{"formula": "BaPd2P4", "sg": "I4/mmm", "xc": "linear response in PBEsol", "electron-phonon mass enhancement parameter λ": 0.35}
{"formula": "Y3AlN4", "sg": "P3m1", "xc": "DFT-PBEsol", "volume per atom [Å³/atom]": 15.8}
{"formula": "elpasolite Cs2NaLuBr6", "sg": "Fm-3m", "xc": "DFT (r2SCAN)", "electronic contribution to the dielectric constant from r2SCAN": 2.88}
{"formula": "PtAlSi", "sg": "Pnma", "xc": "DFT-PBE", "total magnetic moment per atom [μ_B/atom]": 0.00}